DFT results

Formula  Symmetry  Theory  Energy relative to the R3m order [meV/atom]
PbGe3Te4  Pm, No. 6  HSE  -14.80